{"formula": "amorphous Ti69Nb20Si6La5 oxide", "xc": "r²SCAN+rVV10", "remark": "a learned potential made the glass; this method failed its lab check; its conductivities tend to be low", "600 K thermal conductivity by the Allen-Feldman (AF) method [W/(m·K)]": 1.20}
{"formula": "NaLuPd6O8", "sg": "Pm-3", "xc": "r²SCAN", "small-sphere absorption in water over the 400–700 nm range [μm²/μm³]": 16, "small-sphere absorption in water over the 700–1350 nm range [μm²/μm³]": 4.9}
{"formula": "Ba2ZnO3", "sg": "Immm", "xc": "r²SCAN", "remark": "doubtful", "harmonic average of the effective mass of holes over crystal directions [m₀]": 1.637}
{"formula": "Cr4Se3S3", "sg": "R3", "xc": "r²SCAN", "EFG Vzz (Se) [×10²¹ V/m²]": 7.47, "ηQ(Se)": 0.36, "EFG Vzz (S) [×10²¹ V/m²]": 3.70, "ηQ(S)": 0.24, "magnitude of the S quadrupole coupling constant [MHz]": 6.21, "highest S NQR frequency [MHz]": 3.14}
{"formula": "BaY2Te4", "sg": "Cmcm", "xc": "r²SCAN+rVV10", "hole effective mass along [001] [m₀]": 0.41, "mh* along b [m₀]": 1.0, "effective mass of holes in the a direction [m₀]": 1.1}
{"formula": "CF4 (perfluoromethane)", "sg": "C2/c", "case": "(10-1) surface plane", "xc": "r²SCAN+D4", "surface ionization potential (IP) [eV]": 10.86}
{"formula": "Al3BO6", "sg": "Pnma", "xc": "HSE06", "theoretical direct gap Eg^dir [eV]": 7.78, "mass density [g/cm³]": 3.79, "E_hull (compound itself excluded from the hull) [meV/atom]": 28}
{"formula": "LaBiO3", "sg": "R3c", "xc": "r²SCAN", "highest polar longitudinal optical phonon frequency [cm⁻¹]": 548}
{"formula": "Pb2NdAl3O8", "sg": "Pn-3m", "xc": "r²SCAN", "EFG Vzz (Pb) [×10²¹ V/m²]": -45.3, "ηQ(Pb)": 0.00, "EFG Vzz (Al) [×10²¹ V/m²]": -1.60, "ηQ(Al)": 0.41, "magnitude of the Al quadrupole coupling constant [MHz]": 5.67, "highest Al NQR frequency [MHz]": 1.65}
{"formula": "Pb2MgSi2O7", "sg": "P-421m", "case": "on the lattice of Ca2MgSi2O7", "xc": "SevenNet-0 (machine-learned potential)", "elastic constant C44 [GPa]": 42.23, "Hill-averaged Poisson ratio": 0.335, "longitudinal sound speed in the polycrystalline material [km/s]": 4.844, "S-wave velocity of the polycrystalline material [km/s]": 2.413, "Debye temperature ΘD from the average sound velocity [K]": 341.4}
{"formula": "Li2Ni2PtO6", "sg": "C2/m", "xc": "r²SCAN+U", "average QTAIM charge of Li [e]": 0.91, "average QTAIM charge of Ni [e]": 1.43, "average QTAIM charge of Pt [e]": 1.60, "average QTAIM charge of O [e]": -1.05}
{"formula": "TlTmGeCl6", "sg": "P312", "xc": "r²SCAN+rVV10 shifted to the HSE06 gap", "refractive index at 589 nm (E ⊥ c)": 1.99, "RI at 589 nm (along c)": 1.95}
{"formula": "AgPtPS2", "sg": "Cmc21", "xc": "r²SCAN", "conduction-band Fröhlich electron–phonon coupling constant": 0.164, "polaronic binding energy of a conduction electron [meV]": 4.2, "polaronic electron mass [m₀]": 0.28, "Fröhlich polaron coupling constant for holes": 0.233, "polaronic binding energy of a hole [meV]": 6.1, "polaron mass for holes [m₀]": 0.54}
{"formula": "Sc2NbRu5B2", "sg": "P4/mbm", "xc": "r²SCAN", "Sc 3d contribution to N(EF) in states per eV per Sc atom": 0.37, "Nb 4d contribution to N(EF) in states per eV per Nb atom": 0.43, "Ru 4d contribution to N(EF) in states per eV per Ru atom": 0.73, "B 2p contribution to N(EF) in states per eV per B atom": 0.21}
{"formula": "Ta3Mo2Pt", "sg": "P4/mmm", "xc": "r²SCAN", "Ta 5d contribution to N(EF) in states per eV per Ta atom": 0.54, "Mo 4d contribution to N(EF) in states per eV per Mo atom": 0.41, "Pt 5d contribution to N(EF) in states per eV per Pt atom": 0.36}
{"formula": "BaRh2SnAs", "sg": "I4mm", "xc": "r²SCAN", "remark": "metallic, and in good metals electrons carry most of the heat", "ratio of bulk modulus to shear modulus": 1.89, "longitudinal acoustic velocity [km/s]": 3.89, "S-wave velocity VS [km/s]": 2.17, "mean sound speed [km/s]": 2.41, "ΘD [K]": 251, "lower limit of lattice thermal conductivity [W/(m·K)]": 0.56}